compound  symmetry  functional  result
NaNbO<sub>2</sub>  R3m  DFT-r2SCAN  unit cell volume (hexagonal axes) 131.7 Å³; number of formula units Z 3
SrLaCuO<sub>4</sub>  Fmm2  MACE-MPA-0 (machine-learned potential)  volume of the conventional unit cell (Z = 4) 376.8 Å³; volume per atom 13.46 Å³
Nb  Im-3m  BEEF-vdW  unit cell volume (2 atoms) 36.46 Å³
ilmenite-type MgSnO<sub>3</sub>  -  DFT-PBEsol  volume of the conventional unit cell (hexagonal axes, Z = 6) 340.3 Å³
YSc<sub>2</sub>N<sub>3</sub>  P-3m1  MACE-MPA-0 (machine-learned potential)  conventional cell volume (Z = 1) 75.75 Å³
Pd3Ni13  P-6m2  DFT-r2SCAN  conventional cell volume (Z = 1) 183.9 Å³
ZnSe  P6<sub>3</sub>/mmc  rev-vdW-DF2  unit-cell volume (4 atoms) 76.88 Å³
Zr8V3CrIr4  Pm-3m  DFT-PBEsol  cell volume V (Z = 1) 274.9 Å³; volume per atom 17.18 Å³